DFT results

AgPtMg2 in Pmmm was studied in r2SCAN, where its unscreened intraband plasma energy equals 7.48 eV, its smallest principal Drude plasma energy ħω_p equals 6.81 eV, its lowest plasmon excitation energy equals 7.82 eV, its LSPR quality factor −ε′/ε″ (λ = 633 nm) equals 1.6, its fraction of incident sunlight absorbed by an opaque specimen equals 21 % and its luminous transmittance T_lum for a 10 nm thin film equals 36 %.

Within r2SCAN, MoSi2-type Hf2Cu in I4/mmm is found to have an unscreened intraband plasma energy of 3.58 eV, a smallest principal Drude plasma energy ħω_p of 3.08 eV, a lowest plasmon excitation energy of 15.96 eV, a fraction of incident sunlight absorbed by an opaque specimen of 43 %, a luminous transmittance T_lum for a 10 nm thin film of 22 % and a width of the photon-energy range with hyperbolic dispersion of 0.00 eV.